DFT results

At the r2SCAN+rVV10 level, cubic CdTe (100) with a cubic RbCl (100) overlayer shows a work of interfacial separation of 0.323 J/m^2, a shortest nearest-neighbour distance across the interface of 2.74 Å and an interface dipole of -1.06 eV. According to r²SCAN, hexagonal Al2MnNb6 (P-62m) has a magnetization of 0.039 T and a spin polarization at EF of -8 %.